First-principles data

crystal  symmetry  theory  unit cell volume [Å³]  number of atoms in the cell
Hg2Ge2P3Bi  No. 5  HSE  399.4  16